Simulation summary

r2SCAN meta-GGA run on Li3PS4 (I-42m) finished: volume of the unit cell (Z = 2) = 310.4 Å³
r2SCAN meta-GGA run on KNa3N4Cl2 (Cm) finished: unit cell volume = 367.3 Å³, number of formula units Z = 2
DFT-LDA run on Sr4PbS5 (I4/mmm) finished: cell volume (20 atoms) = 510.7 Å³
DFT (PBEsol) run on ZnSnO3 (R32) finished: conventional cell volume (hexagonal axes) = 343.1 Å³, number of atoms in the cell = 30, volume per atom = 11.44 Å³